Computed values

formula; symmetry; functional; result
orthorhombic MnSrBaS₃; Pnma, no. 62; r2SCAN+rVV10; "energy above the ground-state hull 12 meV per atom; E_coh per atom 4.84 eV atom⁻¹; theoretical density 4.11 g cm⁻³"
monoclinic Zr₂La₂O₇; C2/m, no. 12; DFT (r2SCAN); "elastic stiffness C11 223 GPa; elastic stiffness C12 96.2 GPa; elastic stiffness C13 92.9 GPa; elastic stiffness C22 113 GPa; elastic stiffness C23 77.4 GPa; elastic stiffness C33 130 GPa"
hexagonal Pt₃NaB; P6/mmm, no. 191; PBEsol+SOC; resistivity ρ at 300 K 9 μΩ·cm
trigonal Bi₂CoO₆; P-31m, no. 162; hybrid DFT (HSE06); lowest zone-center optical phonon frequency (negative if imaginary) 50.68 cm⁻¹
cubic CuYFr₂Br₆; Fm-3m, no. 225; hybrid DFT (HSE06); "theoretical minimum direct band gap 4.36 eV; theoretical band gap in the presence of spin-orbit coupling 4.04 eV; theoretical minimum direct band gap with spin-orbit coupling 4.31 eV"
orthorhombic PbGa₂MgN₄; Pmm2, no. 25; DFT (r2SCAN); "theoretical density 6.717 g cm⁻³; ⟨d_NN⟩ 1.992 Å; unit cell dimension a 3.338 Å; unit cell dimension b 6.660 Å; c-axis length 4.749 Å; mean bond length between the Pb site and its 4 nearest neighbours 2.178 Å"
orthorhombic FeTe₂O₅; Pna2₁, no. 33; r2SCAN+U; "per-atom electron population of the occupied O(2p) states 5.0; band center ε_2p − E_VBM of occupied O states -4.29 eV"
monoclinic SnCsCl₂Br; Cm, no. 8; PBEsol+D3; ΔE_f -1.8 eV atom⁻¹